{"formula": "FrNp2F8", "sg": "C2/m, No. 12", "xc": "r2SCAN+U", "unit cell volume [Å³]": 373.6, "number of formula units Z": 2}
{"formula": "SrRuZn3", "sg": "C2/m, No. 12", "xc": "r2SCAN", "unit cell volume (20 atoms) [Å³]": 389.8}
{"formula": "Ba2SrMg", "sg": "Cmmm, No. 65", "xc": "PBEsol", "unit-cell volume [Å³]": 381.3, "number of atoms in the cell": 8}
{"formula": "modified-fluorite ruthenium oxide", "xc": "PBE", "volume of the unit cell [Å³]": 115.8, "number of formula units Z": 4}